DFT results

r2SCAN gives TiRuFeAl in F-43m a cell volume of 211.6 Å³ and a number of formula units Z of 4.

PBE predicts that RuNi2Co3 in P3m1 has a cell volume (6 atoms) of 68.98 Å³ and a volume per atom of 11.50 Å³.

BLYP gives RhPtZnGa in Pmmm a cell volume of 60.99 Å³ and a number of formula units Z of 1.

Stillinger-Weber (force field) gives Hg2STe in P3m1 a cell volume of 116.1 Å³, a number of formula units Z of 1 and a volume per atom of 29.02 Å³.

HSE06 gives orthorhombic ZnSiN2 in Pna21 a cell volume (16 atoms) of 164.9 Å³.

PET-OMat-S (machine-learned potential) predicts that GeScGaSe4 in I-4m2 has a cell volume of 325.8 Å³ and a number of atoms in the cell of 14.

r²SCAN+D3(BJ) predicts that SbGaSO6 in P312 has a cell volume of 97.34 Å³, a number of formula units Z of 1 and a volume per atom of 10.82 Å³.

PBEsol gives rock salt PbSe in Fm-3m a cell volume of 227.3 Å³ and a number of atoms in the cell of 8.

BEEF-vdW predicts that MoRu4Co in R3 has a cell volume (hexagonal axes) of 246.7 Å³, a number of atoms in the cell of 18 and a volume per atom of 13.70 Å³.

N12 gives HfCdGa2 in C2/m a cell volume (8 atoms) of 140.9 Å³.

PBEsol gives La3RhAl3Sn2 in P-62m a cell volume of 214.8 Å³ and a number of formula units Z of 1.

PBEsol predicts that SnTiO4 in P63 has a cell volume of 297.6 Å³, a number of formula units Z of 2 and a volume per atom of 24.80 Å³.